Formula	Space group	Theory	Result
Mg2Pd5GaSi2	P4/mbm	r²SCAN	palladium 4d density of states at the Fermi energy per eV per palladium atom 0.19; gallium 4s density of states at the Fermi energy per eV per gallium atom 0.064; gallium 4p density of states at the Fermi energy per eV per gallium atom 0.32; silicon 3p density of states at the Fermi energy per eV per silicon atom 0.45
AlTi3	I4/mmm	r²SCAN	titanium 3d density of states at the Fermi energy per eV per titanium atom 0.77; aluminum 3p density of states at the Fermi energy per eV per aluminum atom 0.33
LaPd8Pt4	I4/mmm	r²SCAN	lanthanum 5d density of states at the Fermi energy per eV per lanthanum atom 0.22; lanthanum 4f density of states at the Fermi energy per eV per lanthanum atom 0.020; palladium 4d density of states at the Fermi energy per eV per palladium atom 0.93; platinum 5d density of states at the Fermi energy per eV per platinum atom 1.15
V3Ta2B6	Cmmm	r²SCAN	tantalum 5d density of states at the Fermi energy per eV per tantalum atom 0.32; vanadium 3d density of states at the Fermi energy per eV per vanadium atom 0.85; boron 2p density of states at the Fermi energy per eV per boron atom 0.053
Co2MnLa2	Immm	r²SCAN	lanthanum 5d density of states at the Fermi energy per eV per lanthanum atom 0.74; lanthanum 4f density of states at the Fermi energy per eV per lanthanum atom 0.079; manganese 3d density of states at the Fermi energy per eV per manganese atom 0.38; cobalt 3d density of states at the Fermi energy per eV per cobalt atom 0.68
Al2PtAcGe	I4mm	r²SCAN	actinium 6d density of states at the Fermi energy per eV per actinium atom 0.35; actinium 5f density of states at the Fermi energy per eV per actinium atom 0.076; platinum 5d density of states at the Fermi energy per eV per platinum atom 0.12; aluminum 3p density of states at the Fermi energy per eV per aluminum atom 0.20; germanium 4s density of states at the Fermi energy per eV per germanium atom 0.014; germanium 4p density of states at the Fermi energy per eV per germanium atom 0.16
SnAlEu	P6_3/mmc	r²SCAN	europium 5d density of states at the Fermi energy per eV per europium atom 0.23; europium 4f density of states at the Fermi energy per eV per europium atom 0.19; aluminum 3p density of states at the Fermi energy per eV per aluminum atom 0.076; tin 5s density of states at the Fermi energy per eV per tin atom 0.009; tin 5p density of states at the Fermi energy per eV per tin atom 0.068
GaIr2Ba3	P2_1/c	r²SCAN	barium 5d density of states at the Fermi energy per eV per barium atom 0.36; iridium 5d density of states at the Fermi energy per eV per iridium atom 0.38; gallium 4s density of states at the Fermi energy per eV per gallium atom 0.035; gallium 4p density of states at the Fermi energy per eV per gallium atom 0.55
GaPt3	P4/mbm	r²SCAN	platinum 5d density of states at the Fermi energy per eV per platinum atom 0.63; gallium 4s density of states at the Fermi energy per eV per gallium atom 0.080; gallium 4p density of states at the Fermi energy per eV per gallium atom 0.076
PtNbTa3	P2_1/m	r²SCAN	tantalum 5d density of states at the Fermi energy per eV per tantalum atom 0.62; niobium 4d density of states at the Fermi energy per eV per niobium atom 0.57; platinum 5d density of states at the Fermi energy per eV per platinum atom 0.25
YPt3B	P4mm	r²SCAN	yttrium 4d density of states at the Fermi energy per eV per yttrium atom 0.19; platinum 5d density of states at the Fermi energy per eV per platinum atom 0.087; boron 2p density of states at the Fermi energy per eV per boron atom 0.12
Sn2AgPtLa	P4/nmm	r²SCAN	lanthanum 5d density of states at the Fermi energy per eV per lanthanum atom 0.50; lanthanum 4f density of states at the Fermi energy per eV per lanthanum atom 0.11; platinum 5d density of states at the Fermi energy per eV per platinum atom 0.19; silver 4d density of states at the Fermi energy per eV per silver atom 0.056; tin 5s density of states at the Fermi energy per eV per tin atom 0.043; tin 5p density of states at the Fermi energy per eV per tin atom 0.33